Simulation summary

r²SCAN gives Sr5ZnIn2 in Pbam, no. 55 an electrons per atom (filled shells, Zn 3d) of 10, a band centre from the Fermi level (filled shells, Zn 3d) of -7.21 eV, an electrons per atom (filled shells, In 5s) of 1.7, a band centre from the Fermi level (filled shells, In 5s) of -5.01 eV, an electrons per atom (filled shells, In 5p) of 3.4 and a band centre from the Fermi level (filled shells, In 5p) of -0.92 eV.
r2SCAN+U gives Rb2PuO3 in C2/m, no. 12 an electrons per atom (filled shells, O 2p) of 4.9 and a band centre from the valence band top (filled shells, O 2p) of -2.42 eV.
r²SCAN predicts that La3Ni2Rh2Ge4 in Immm, no. 71 has an electrons per atom (filled shells, Ni 3d) of 8.9, a band centre from the Fermi level (filled shells, Ni 3d) of -1.71 eV, an electrons per atom (filled shells, Ge 4s) of 1.4, a band centre from the Fermi level (filled shells, Ge 4s) of -8.84 eV, an electrons per atom (filled shells, Ge 4p) of 2.9 and a band centre from the Fermi level (filled shells, Ge 4p) of -2.85 eV.
r²SCAN predicts that Cd2B2O5 in P-1, no. 2 has an electrons per atom (filled shells, Cd 4d) of 9.9, a band centre from the valence band top (filled shells, Cd 4d) of -6.06 eV, an electrons per atom (filled shells, B 2p) of 1.1, a band centre from the valence band top (filled shells, B 2p) of -4.64 eV, an electrons per atom (filled shells, O 2p) of 5.1 and a band centre from the valence band top (filled shells, O 2p) of -2.88 eV.
r²SCAN gives BaCu5In in I-4m2, no. 119 an electrons per atom (filled shells, In 5p) of 2.9 and a band centre from the Fermi level (filled shells, In 5p) of -3.08 eV.
r2SCAN+U predicts that TlMnCr2O8 in C2/m, no. 12 has an electrons per atom (filled shells, Cr 3d) of 3.9, a band centre from the valence band top (filled shells, Cr 3d) of -4.39 eV, an electrons per atom (filled shells, O 2p) of 4.7 and a band centre from the valence band top (filled shells, O 2p) of -3.02 eV.
r²SCAN predicts that Ti5CuZn4 in Pmma has an electrons per atom (filled shells, Ti 3d) of 3.1, a band centre from the Fermi level (filled shells, Ti 3d) of -1.54 eV, an electrons per atom (filled shells, Cu 3d) of 9.6, a band centre from the Fermi level (filled shells, Cu 3d) of -3.36 eV, an electrons per atom (filled shells, Zn 3d) of 9.9 and a band centre from the Fermi level (filled shells, Zn 3d) of -7.38 eV.
r²SCAN predicts that HfTi2AgN in P4/mmm, no. 123 has an electrons per atom (filled shells, N 2p) of 4.2 and a band centre from the Fermi level (filled shells, N 2p) of -5.38 eV.
r²SCAN predicts that Y2GaSbO7 in Imma, no. 74 has an electrons per atom (filled shells, Sb 5s) of 0.7, a band centre from the valence band top (filled shells, Sb 5s) of -8.28 eV, an electrons per atom (filled shells, Sb 5p) of 1.1, a band centre from the valence band top (filled shells, Sb 5p) of -5.08 eV, an electrons per atom (filled shells, O 2p) of 5.0 and a band centre from the valence band top (filled shells, O 2p) of -2.62 eV.
r²SCAN predicts that LaYbAl3O7 in P21, no. 4 has an electrons per atom (filled shells, Yb 4f) of 13.9, an electrons per atom (filled shells, Al 3p) of 0.7, a band centre from the Fermi level (filled shells, Al 3p) of -7.92 eV, an electrons per atom (filled shells, O 2p) of 5.1 and a band centre from the Fermi level (filled shells, O 2p) of -6.90 eV.
r2SCAN+rVV10 predicts that C18H16N2PtS2 in Cc, no. 9 has an electrons per atom (filled shells, N 2p) of 3.3, a band centre from the valence band top (filled shells, N 2p) of -6.11 eV, an electrons per atom (filled shells, H 1s) of 0.7, a band centre from the valence band top (filled shells, H 1s) of -6.15 eV, an electrons per atom (filled shells, Pt 5d) of 8.6 and a band centre from the valence band top (filled shells, Pt 5d) of -1.89 eV.
r²SCAN predicts that Ag2V3SeS6 in Amm2, no. 38 has an electrons per atom (filled shells, S 3p) of 4.5 and a band centre from the Fermi level (filled shells, S 3p) of -4.04 eV.
r²SCAN gives AuSbSe in Pm an electrons per atom (filled shells, Au 5d) of 9.6, a band centre from the Fermi level (filled shells, Au 5d) of -4.73 eV, an electrons per atom (filled shells, Sb 5s) of 1.9, a band centre from the Fermi level (filled shells, Sb 5s) of -9.32 eV, an electrons per atom (filled shells, Sb 5p) of 3.0 and a band centre from the Fermi level (filled shells, Sb 5p) of -3.75 eV.
r²SCAN gives BaMg2Pd2Ga2 in R-3m, no. 166 an electrons per atom (filled shells, Ba 5p) of 6.0, a band centre from the Fermi level (filled shells, Ba 5p) of -13.79 eV, an electrons per atom (filled shells, Pd 4d) of 9.5, a band centre from the Fermi level (filled shells, Pd 4d) of -3.16 eV, an electrons per atom (filled shells, Ga 4s) of 1.5 and a band centre from the Fermi level (filled shells, Ga 4s) of -6.14 eV.
r2SCAN+rVV10 gives CsRbPb2Sb2 in P3m1, no. 156 an electrons per atom (filled shells, Cs 5p) of 5.9, a band centre from the valence band top (filled shells, Cs 5p) of -9.87 eV, an electrons per atom (filled shells, Rb 4p) of 6.0, a band centre from the valence band top (filled shells, Rb 4p) of -12.30 eV, an electrons per atom (filled shells, Pb 6s) of 1.8 and a band centre from the valence band top (filled shells, Pb 6s) of -8.35 eV.
r²SCAN predicts that VMoIr2 in P4/mmm, no. 123 has an electrons per atom (filled shells, V 3d) of 3.8, a band centre from the Fermi level (filled shells, V 3d) of -1.95 eV, an electrons per atom (filled shells, Mo 4d) of 5.2, a band centre from the Fermi level (filled shells, Mo 4d) of -2.96 eV, an electrons per atom (filled shells, Ir 5d) of 7.9 and a band centre from the Fermi level (filled shells, Ir 5d) of -3.49 eV.
r²SCAN gives LaIrCuZn in R3m an electrons per atom (filled shells, La 5d) of 2.3, a band centre from the Fermi level (filled shells, La 5d) of -2.56 eV, an electrons per atom (filled shells, La 4f) of 0.2, a band centre from the Fermi level (filled shells, La 4f) of -1.96 eV, an electrons per atom (filled shells, Ir 5d) of 8.3 and a band centre from the Fermi level (filled shells, Ir 5d) of -2.36 eV.
r2SCAN+rVV10 predicts that Sr2CdBiAs in Cmc21, no. 36 has an electrons per atom (filled shells, As 4s) of 1.8, a band centre from the valence band top (filled shells, As 4s) of -10.30 eV, an electrons per atom (filled shells, As 4p) of 4.8 and a band centre from the valence band top (filled shells, As 4p) of -2.00 eV.
r²SCAN predicts that Ti4RuCu in P4/mmm has an electrons per atom (filled shells, Ti 3d) of 2.9, a band centre from the Fermi level (filled shells, Ti 3d) of -1.37 eV, an electrons per atom (filled shells, Ru 4d) of 7.4, a band centre from the Fermi level (filled shells, Ru 4d) of -2.75 eV, an electrons per atom (filled shells, Cu 3d) of 9.7 and a band centre from the Fermi level (filled shells, Cu 3d) of -3.40 eV.
r²SCAN gives ErCo9Si2 in I41/amd, no. 141 an electrons per atom (filled shells, Er 5d) of 2.3, a band centre from the Fermi level (filled shells, Er 5d) of -2.84 eV, an electrons per atom (filled shells, Co 3d) of 7.8, a band centre from the Fermi level (filled shells, Co 3d) of -2.55 eV, an electrons per atom (filled shells, Si 3p) of 3.2 and a band centre from the Fermi level (filled shells, Si 3p) of -4.81 eV.
r²SCAN gives Ac5Am in Cmmm, no. 65 an electrons per atom (filled shells, Am 5f) of 6.7 and a band centre from the Fermi level (filled shells, Am 5f) of -0.86 eV.
r²SCAN predicts that Ti3RhPd2 in Pmmm has an electrons per atom (filled shells, Ti 3d) of 2.8, a band centre from the Fermi level (filled shells, Ti 3d) of -1.94 eV, an electrons per atom (filled shells, Rh 4d) of 8.3, a band centre from the Fermi level (filled shells, Rh 4d) of -3.10 eV, an electrons per atom (filled shells, Pd 4d) of 9.2 and a band centre from the Fermi level (filled shells, Pd 4d) of -3.93 eV.
r²SCAN predicts that YBi2O4Te in P4/mmm, no. 123 has an electrons per atom (filled shells, O 2p) of 5.0, a band centre from the Fermi level (filled shells, O 2p) of -3.35 eV, an electrons per atom (filled shells, Te 5s) of 1.9, a band centre from the Fermi level (filled shells, Te 5s) of -10.28 eV, an electrons per atom (filled shells, Te 5p) of 4.4 and a band centre from the Fermi level (filled shells, Te 5p) of -1.48 eV.
r²SCAN predicts that BaCu2S3 in Immm, no. 71 has an electrons per atom (filled shells, Ba 5p) of 6.0, a band centre from the Fermi level (filled shells, Ba 5p) of -12.77 eV, an electrons per atom (filled shells, Cu 3d) of 9.5, a band centre from the Fermi level (filled shells, Cu 3d) of -2.74 eV, an electrons per atom (filled shells, S 3p) of 5.0 and a band centre from the Fermi level (filled shells, S 3p) of -3.06 eV.